Calculated properties

Formula; Symmetry; Method; Fermi energy range ΔE_F between the two doping limits [eV]
CdLaCsTe3; Cmcm; derived from HSE06, and from the study of doping limits (r2SCAN+rVV10, against HSE06's band edges); 1.96